{"compound": "MgNiF5", "space_group": "P2_1/c", "system": "at 600 K", "method": "r²SCAN+U", "intragrain lattice thermal conductivity along a for a grain size of 100 nm [W/mK]": 1.9, "lattice thermal conductivity along the b axis within a single 100 nm grain [W/mK]": 2.3, "c-axis κph within one 100 nm crystallite [W/mK]": 1.6}
{"compound": "Bi2OSe2", "space_group": "P4/nmm", "method": "rev-vdW-DF2", "E_exf per unit area [meV/Å²]": 32.2}
{"compound": "Sr3IrCu", "space_group": "Pmmn", "method": "r2SCAN", "wavelength at the reflectance minimum [nm]": 470, "minimum reflectance of the dip [%]": 42}
{"compound": "HgZnSSe", "space_group": "R3m", "method": "r2SCAN", "directionally averaged hole effective mass (harmonic mean) [m0]": 0.175}
{"compound": "Ni2CuAl", "space_group": "Pmmm", "method": "PBEsol", "Poisson's ratio from the Hill-averaged bulk and shear moduli": 0.322, "vL (polycrystal) [km/s]": 6.106, "polycrystalline transverse sound velocity [km/s]": 3.131, "Debye temperature from elastic wave velocities [K]": 466.5}
{"compound": "WNiIr2", "space_group": "Pmmm", "method": "r2SCAN", "site-projected magnetic moment of W [Bohr magnetons]": -0.03, "site-projected magnetic moment of Ni [Bohr magnetons]": 0.37, "site-projected magnetic moment of Ir [Bohr magnetons]": 0.07}
{"compound": "MnAuAl2", "space_group": "P4/mmm", "method": "r2SCAN", "Mn–Al nearest-neighbor distance [Å]": 2.65, "Au–Al nearest-neighbor distance [Å]": 2.80}
{"compound": "YVSe4", "space_group": "P-1", "system": "at 300 K", "method": "r²SCAN+rVV10", "median heat-carrier speed in the most thermally conductive direction [km/s]": 1.3, "median relaxation time of heat-carrying phonons along the highest-κ direction [ps]": 20}
{"compound": "LiH2AsOF6", "space_group": "Imma", "system": "neutral H vacancy, 44-atom cell", "method": "HSE06", "remark": "doubtful", "calculated largest spacing between adjacent energy levels near the Fermi level [eV]": 4.243}
{"compound": "Ga2AlAsN2", "space_group": "P3m1", "method": "r²SCAN+SOC", "near-Fermi-level density of states (DOS, window half-width ≈ 0.2 eV) [states/eV per atom]": 0.112}
{"compound": "Cu9V4O18Cl2", "space_group": "P-1", "method": "r²SCAN shifted to the HSE06 gap", "static index of refraction (electronic only)": 2.15, "ε∞": 4.61, "optical constant n at 589 nm": 2.26, "Δn (long-wavelength limit)": 0.180, "refractive-index anisotropy at 589 nm": 0.222, "direct absorption onset at α = 1 μm⁻¹ [eV]": 2.74}
{"compound": "1T-ZrS2", "system": "point defect Al_Zr, in the growth that favours it most", "method": "r²SCAN+rVV10 with HSE06 band edges", "remark": "further charges may be stable", "ΔEf(q = +1) with the Fermi energy at the VBM [eV]": 1.45, "ΔEf(q = -1) with the Fermi energy at the VBM [eV]": 1.90}